- SrHoIO$_6$ in P-31c, no. 163: r²SCAN (remark: 4f levels left out) theoretical minimum direct band gap 3.47 eV, theoretical band gap with SOC 3.35 eV, theoretical minimum direct band gap with spin-orbit coupling 3.46 eV
- NbFe$_2$B$_2$ in I4/mmm, no. 139: r²SCAN 4d-projected local density of states at the Fermi level per eV per niobium atom 0.54, 3d-projected local density of states at the Fermi level per eV per iron atom 0.55, 2p-projected local density of states at the Fermi level per eV per boron atom 0.12
- BaSc4OsIrIn in Cmcm, no spin: r2SCAN+rVV10 mass density 6.89 g/cc, E$_{coh}$ 5.27 eV/atom, D(E$_F$) 0.613 per eV per atom
- ZrIrPdGa in F-43m: r²SCAN 4d-projected local density of states at the Fermi level per eV per zirconium atom 0.54, 5d-projected local density of states at the Fermi level per eV per iridium atom 0.48, 4d-projected local density of states at the Fermi level per eV per palladium atom 0.35, 4s-projected local density of states at the Fermi level per eV per gallium atom 0.049, 4p-projected local density of states at the Fermi level per eV per gallium atom 0.39
- PmMgIr in P21/m: r²SCAN unscreened plasma frequency ω$_p$ from the r²SCAN functional 2.70 eV, ρ(300 K) for 8 nm × 8 nm wire from r2SCAN 43.6 μΩ·cm, ρ$_{ph}$(77 K) from Ziman's formula with r2SCAN 7.09 μΩ·cm, Drude relaxation time at 300 K (r2SCAN) 18.7 fs, phonon-limited (1/ρ)(dρ/dT) at T = 300 K from r2SCAN 0.350 % per K, resistivity ratio of the least conductive to the most conductive direction at the r2SCAN level 2.39
- CaScZn$_2$ in P4/mmm, no. 123: r²SCAN EFG V$_{zz}$ (Ca) 1.97 ×10²¹ V/m², Ca-site field-gradient asymmetry parameter 0.00, magnitude of C$_Q$(Ca) 1.95 MHz, highest nuclear quadrupole resonance frequency of calcium 0.417 MHz, EFG V$_{zz}$ (Sc) -0.80 ×10²¹ V/m², Sc-site field-gradient asymmetry parameter 0.00
- Rb$_2$CaCl$_2$I$_2$ (100) surface in I4/mmm, no. 139, 10.6 Å film: HSE theoretical electronic band gap 4.76 eV
- La$_2$AgGaSe$_5$ in Cmc2$_1$, no. 36: r2SCAN+rVV10 rms displacement of Ag along the a axis at 298 K 0.145 angstrom, √⟨u_b²⟩ of Ag at 298 K 0.153 angstrom, root-mean-square displacement of silver along the c axis at 298 K 0.187 angstrom, rms displacement of La along the a axis at 298 K 0.081 angstrom, √⟨u_b²⟩ of La at 298 K 0.115 angstrom, root-mean-square displacement of lanthanum along the c axis at 298 K 0.099 angstrom
- Cs$_2$TeI$_4$Cl$_2$ in I4/mmm, no. 139: r2SCAN+rVV10 electron effective mass 0.39 m₀
- ZrRhNiCu in Pmmm, no. 47: GGA-PBEsol softest optical mode frequency at q = 0 (negative if unstable) 154.2 1/cm
- AsCsP₂Zn₄ in P4/mmm, #123, fixed CsCd₄P₂As cell: MACE-MPA-0 (machine-learned potential) (remark: without LO-TO splitting) ω$_{max}$(Γ) 237 1/cm
- Th$_2$O(PO$_4$)$_2$ in Cmce, no. 64, interstitial Li atom: r2SCAN with HSE06 band edges (remark: further charges may be stable) ZPL (h⁺ capture at q = 0) 5.93 eV, E$_{em}$ (radiative h⁺ capture, initial charge 0) 3.97 eV, emission FWHM at 300 K for hole capture in charge state 0 0.83 eV
- Hg$_2$Cd$_5$S$_7$ in I-4m2, no. 119: Stillinger-Weber (force field) elastic modulus C$_{44}$ 40.38 GPa, isotropic Poisson ratio (VRH) 0.261, longitudinal acoustic velocity (polycrystalline average) 4.432 km s⁻¹, transverse elastic wave velocity in the polycrystal 2.522 km s⁻¹, Debye temperature from elastic constants 285.8 K
- Ag$_3$Sb in Pmm2, no. 25: HSE theoretical band gap with SOC 0.00 eV; vs lab value: Ag3Sb (phase not stated): band gap = 0 eV (metallic, no gap)
- Ba$_3$GaSb$_3$ in Cmce, no. 64: r2SCAN+rVV10 m$_h$* (∥ c) 0.29 m₀, hole effective mass along the b axis 0.69 m₀, m$_h$* (∥ a) 1.3 m₀
- ZrCoNiIn in F-43m: SevenNet-l3i5 (machine-learned potential) atomic volume 15.8 Å³ per atom
- Au2Zn7 in P-3m1: r²SCAN N(E$_F$) with SOC 0.19 per eV per atom
- MgAgAu in Cmcm, no. 63: r²SCAN compression modulus 98 GPa
- Sr$_4$Au$_5$Zn$_2$ in P2/m, no. 10: r²SCAN 4d-projected local density of states at the Fermi level per eV per strontium atom 0.50, 5d-projected local density of states at the Fermi level per eV per gold atom 0.044, 3d-projected local density of states at the Fermi level per eV per zinc atom 0.006
- V7Mo3Cr2 in I4/mmm: r²SCAN second-order elastic constant C$_{11}$ 229 GPa, second-order elastic constant C$_{12}$ 161 GPa, second-order elastic constant C$_{13}$ 95.3 GPa, second-order elastic constant C$_{33}$ 287 GPa, second-order elastic constant C$_{44}$ 40.7 GPa, second-order elastic constant C$_{66}$ 111 GPa
- CrVS$_4$ in P-6m2, no. 187, at 600 K: r2SCAN+rVV10 median v$_g$ of heat-carrying phonons along the direction of lowest κ 1.8 km s⁻¹, median lifetime of phonons carrying heat along the worst-conducting direction 25 ps
- Rb$_2$TeCl$_2$Br$_4$ (101) surface in I4/m, no. 87, 18.3 Å film: HSE surface IP 6.49 eV
- SrPdTe in P-6m2, neutral Sr vacancy (site 1 of 2), 36-atom cell, from the pure elements: optB88-vdW (remark: doubtful: it includes the strain energy of another functional's geometry) E$_{form}$ 2.91 eV
- CsIn5Bi2 in P3m1: PET-MAD-S 1.6 (machine-learned potential) (remark: without LO-TO splitting) ω$_{max}$(Γ) 164 1/cm
- LaNiF$_5$ in C2/c, no. 15: r2SCAN+U atomic volume 16.0 Å³ per atom
- Sc$_3$GaC in Pm-3m, no. 221: r²SCAN ⟨ω$_{ph}$⟩ 259 1/cm, Debye temperature from the mean phonon frequency 497 K, largest phonon band gap 77 1/cm, E$_{ZPE}$ 48.2 meV per atom, specific heat at constant volume at 298 K 0.493 J g⁻¹ K⁻¹
- RbCrV$_2$O$_7$ in P2/c, no. 13, at 600 K: r2SCAN+U ω at 50% κ$_{ph}$ accumulation (100 nm grains) 85 1/cm, ω at 90% κ$_{ph}$ accumulation (100 nm grains) 399 1/cm
- Mg$_4$BeSi$_{10}$O$_{25}$ in Cmme, no. 67: r²SCAN mass density 2.32 g/cc, energy above the convex hull of competing phases 38 meV per atom, E$_{coh}$ 6.21 eV/atom
- CaZnSe$_2$ in Pnma, no. 62: r²SCAN mass density 4.20 g/cc, E$_{coh}$ 3.60 eV/atom
- MgCdZn$_2$S$_4$ in I-42m, no. 121, electrons: r2SCAN with spin–orbit coupling (PF/τ)_max (300 K) 1.9 ×10¹⁰ W/(m K² s), (PF/τ)_max (600 K) 5.1 ×10¹⁰ W/(m K² s), (PF/τ)_max (900 K) 9.2 ×10¹⁰ W/(m K² s)
- Zn$_5$Ga$_8$Al in I-4, no. 82: r²SCAN average QTAIM charge of Zn 0.10 e, average QTAIM charge of Ga -0.15 e, average QTAIM charge of Al 0.72 e
- TiTaVO$_6$ in P4$_2$nm, no. 102: r2SCAN+U theoretical minimum direct band gap 1.34 eV, theoretical band gap with SOC 1.34 eV